Simulation summary

Ba4AlSb4 in P42/nmc by r²SCAN+rVV10 => 5p-projected electron count per Ba site in the occupied bands 6.0, Ba 5p-band center vs. EF (occupied states) -13.20 eV, 3p-projected electron count per Al site in the occupied bands 2.2, 5s-projected electron count per Sb site in the occupied bands 1.7, Sb 5s-band center vs. EF (occupied states) -8.17 eV, 5p-projected electron count per Sb site in the occupied bands 4.5
Ni4AgSe8 in F-43m by r2SCAN => 4d-projected electron count per Ag site in the occupied bands 9.7, Ag 4d-band center vs. EF (occupied states) -4.78 eV, 3d-projected electron count per Ni site in the occupied bands 8.6, Ni 3d-band center vs. EF (occupied states) -2.90 eV, 4p-projected electron count per Se site in the occupied bands 4.4, Se 4p-band center vs. EF (occupied states) -3.75 eV
InAu2Ag5 in Pbam by r2SCAN => 5p-projected electron count per In site in the occupied bands 2.6, In 5p-band center vs. EF (occupied states) -3.67 eV
Fe3AuO in Cmcm by r2SCAN => 3d-projected electron count per Fe site in the occupied bands 6.5, Fe 3d-band center vs. EF (occupied states) -3.17 eV, 5d-projected electron count per Au site in the occupied bands 9.6, Au 5d-band center vs. EF (occupied states) -5.37 eV, 2p-projected electron count per O site in the occupied bands 5.1, O 2p-band center vs. EF (occupied states) -6.32 eV